Calculated properties

1. NH4CdCl3-type SnRbI3: r²SCAN+rVV10 total magnetic moment 0.00 μB per formula unit
2. In3Pt4Sr2 (space group Cmce, #64): r²SCAN total magnetic moment 0.00 μB per formula unit
3. B3ON2F (space group Pnma, #62): r²SCAN+rVV10 total magnetic moment 0.00 μB per formula unit
4. Co5FeGe6 (space group Cmmm, #65): r²SCAN total magnetic moment 3.49 μB per formula unit
5. NiCoFe (space group Amm2, #38): PBE (remark: another spin order may be lower) total magnetic moment 4.71 μB per formula unit
6. CuBaSF (space group P4/nmm, #129): r²SCAN total magnetic moment 0.00 μB per formula unit
7. MnCoP (space group P-62m): PBEsol total magnetic moment 2.91 μB per formula unit
8. Sr2InMoO5N (space group Cmc21): r²SCAN total magnetic moment 0.00 μB per formula unit
9. YRh6H12 (space group R-3): r²SCAN total magnetic moment 0.00 μB per formula unit
10. La4As2I3 (space group P-3m1, #164): r²SCAN+rVV10 total magnetic moment 0.00 μB per formula unit
11. BiGa2Sr5 (space group I4/mcm, #140): r²SCAN+rVV10 total magnetic moment 2.29 μB per formula unit
12. ZnAg2Br4 (space group Fd-3m, #227): r²SCAN total magnetic moment 0.00 μB per formula unit
13. Hf11N15 (space group C2/m): r²SCAN total magnetic moment 0.00 μB per formula unit
14. CuTaBa3As4 (space group Pnma, #62): HSE06 total magnetic moment 0.00 μB per formula unit
15. PtNi (space group P-6m2, #187): PBEsol total magnetic moment 1.02 μB per formula unit
16. Sn2Cu3Si3P6 (space group I-43m, #217): r²SCAN total magnetic moment 0.00 μB per formula unit